Nb1.167V3.833Se4 (space group I4/m), random solid solution by r²SCAN → formation energy from the elements -0.81 eV/atom
Zr2PdCu (space group P4/mmm) by r2SCAN+rVV10 (remark: doubtful: it includes the strain energy of another functional's geometry) → formation energy from the elements -0.36 eV/atom
Cs4Ca2TeS3 (space group Cm) by r²SCAN → conduction-band effective mass 0.35 m_e
Ge8Se7S (space group P-1) by strained cells' levels (r2SCAN, without spin-orbit coupling) → deformation potential constant for holes 1.8 eV
Ba8NiAu3 (space group C222) by r²SCAN → d_NN(Ba–Ni) 3.09 Å, d_NN(Ba–Au) 3.26 Å
CdGeAsP (space group Cc) by r²SCAN → occupation n_4d per Cd atom 10, cadmium 4d band centre (filled states only, valence band top at zero) -8.57 eV, occupation n_4s per Ge atom 1.3, germanium 4s band centre (filled states only, valence band top at zero) -9.79 eV, occupation n_4p per Ge atom 2.4, occupation n_4s per As atom 1.7
film of P-6m2 TaN(10-10) on Ia-3 In2O3(110) by r2SCAN+rVV10 → minimum interfacial distance 1.85 Å, dipole-induced potential shift at the interface 1.47 eV
Tl3Zn2NiF9 (space group P-3m1) by r2SCAN+U shifted to the HSE06 gap → photon energy hν at the 1 per micron onset of direct absorption 4.85 eV, calculated E_onset − E_g 0.13 eV, photon energy hν at the 10 per micron onset of direct absorption 5.69 eV, direct-transition absorption coefficient α(589 nm) 0.00 per μm, theoretical maximum power conversion efficiency of a 0.5 μm thick solar cell from direct absorption 0.0 %
Ba3Nb8HO13 (space group Cmmm) by r²SCAN → ρ 6.78 g/cm³, E_compound − E_competing phases 38 meV/atom, cohesive energy E_c 6.47 eV/atom, DOS at the Fermi level 0.20 per eV per atom
LiNbN2 (space group I-42d) by r²SCAN → formation energy from the elements -1.05 eV/atom
LaScP2 (space group P4/mmm) by GGA-PBEsol → volume 22.8 Å³ per atom
fergusonite yttrium niobate, missing Nb atom (V_Nb) by HSE → (3+/2+) defect level above the top of the valence band 0.02 eV, (3+/2+) defect level below the bottom of the conduction band 5.22 eV, (2+/0) defect level above the top of the valence band 1.42 eV, (2+/0) defect level below the bottom of the conduction band 3.82 eV, (0/−) defect level above the top of the valence band 2.15 eV, (0/−) defect level below the bottom of the conduction band 3.09 eV
Ag2Al5 (space group C2/m) by GGA-PBEsol → incompressibility 93 GPa
BaZn2Al4 (space group Cmmm) by r²SCAN → average Bader charge of Ba 1.17 e, average Bader charge of Zn -0.88 e, average Bader charge of Al 0.15 e
K2PmTbSe4 (space group P2/m) by r2SCAN+rVV10 → volume 29.3 Å³ per atom
CdSiP2 (space group I-42d) by GGA-PBE → volume 21.7 Å³ per atom
HgZn3O4 (space group Pmn2_1) by r2SCAN + spin-orbit coupling (remark: The undoped crystal's own electrons and holes change the coefficient by 10 μV/K or more up to 10¹⁹ per cm³ at 300 K, up to 10²⁰ at 600 K and up to 10²⁰ at 900 K, and the second set's often at heavier doping and lower temperature too. Those values, of which some even have their sign reversed, hang on the gap, and on giving electrons and holes the same relaxation time. r2SCAN usually makes a gap too narrow. HSE06 gives these bands a gap of 1.22 eV) → Seebeck coefficient S_c of the undoped material at 300 K -158 uV/K, Seebeck coefficient S_c of the undoped material at 600 K -116 uV/K, Seebeck coefficient S_c of the undoped material at 900 K -102 uV/K
Pr2Nd3PuN6 (space group C2/m) by r²SCAN → d_NN(Pu–N) 2.46 Å, d_NN(Nd–N) 2.53 Å, d_NN(Pr–N) 2.59 Å
Na3CaFe2(PO4)3 (space group R-3c) by r2SCAN+U → volume 12.0 Å³ per atom
Y3Si5(0001)/Si(111) contact with In dopant atoms on interfacial Si sites, 1.3×10¹⁴ per cm² by HSE (remark: a nearly equal site gives another shift; an idealized interface; the same calculation in r2SCAN failed its lab check) → total energy with the impurity replacing Si in the interior of Si minus that with it at the main interface site 1.14 eV, relative energy (Si site in the 3rd Si atomic layer vs. main interface site) 0.61 eV, E(Si site, 2nd atomic layer of Si) − E(main interface site) 0.00 eV, ΔE (substituting for Si in Y3Si5 atomic layer 2, relative to the main interface site) 0.11 eV, E_rel (Si site, Y3Si5 interior, main interface site = 0) -0.07 eV
AuRhSnSe3 (space group Cmcm) by r²SCAN → DOS at the Fermi level (SOC included) 0.37 per eV per atom
Mg5Pt6Sn (space group Cmmm) by r²SCAN → Im ε_inter at ħω = 3 eV 11, Im ε_inter at ħω = 5 eV 5.6
film of C2/m TiO(201) on Cmcm BaCu4S3(011) by r2SCAN+rVV10 (remark: this method failed a lab check: work of separation) → ideal work of separation (W_sep) 2.02 J/m2
Hf3Zr3GaSb2 (space group P-62m), (10-10) facet, 19.5 Å film by PET-OMAD-S (machine-learned potential) → γ_surf 1.59 J/m2
chalcopyrite silver indium selenide by r²SCAN → lowest q = 0 optical phonon frequency ν_opt (minus sign if imaginary) 24.16 cm⁻¹, lattice contribution to the c-axis thermal conductivity at 300 K 0.955 W/(m·K); vs lab value: thermal conductivity = 3 W/(m K) (298 K)
chromium gallium carbide (Cr2GaC) (space group P6_3/mmc), Ga(2p) photoemission peak, reference: gallium, in space group 64 by r²SCAN → core-electron binding energy (CEBE) measured from the Fermi level 1116.23 eV, binding energy shift ΔE_B -0.17 eV, initial-state contribution to the binding energy shift -0.27 eV, BE shift due to core-hole screening 0.10 eV
a-In0.2Ga0.08Se0.06S0.66 by r2SCAN+rVV10 (remark: a learned potential made the glass; this method failed its lab check; its conductivities tend to be low) → κ_AF(600 K) 0.204 W/(m·K)
Li2PbUO6 (space group R3) by r²SCAN → formation energy from the elements -2.29 eV/atom
C2H10Cr2N2O7 (space group C2/c) by r2SCAN+U+rVV10 → G-modulus 12.9 GPa, E 33.7 GPa, Poisson's coefficient ν 0.31, ρ 2.27 g/cm³, incompressibility K 28.2 GPa, universal elastic anisotropy index 1.2
Ag3PSe4 (space group Pmn2_1) by HSE06 + spin-orbit coupling → undoped electrical conductivity over relaxation time at 900 K 0.0014 ×10¹⁸ per Ω m s
cubic indium phosphide (space group F-43m), valence-band holes by HSE06 + spin-orbit coupling → maximum S²σ/τ at 300 K for abs(S) ≥ 100 μV/K 12 ×10¹⁰ W/(m K² s)
Eu2Te4O11 (space group C2/c) by r²SCAN → distance to the convex hull 0.0 meV/atom, cohesive energy E_c 4.41 eV/atom, ρ 6.41 g/cm³, spin-orbit-corrected formation energy per atom -1.772 eV/atom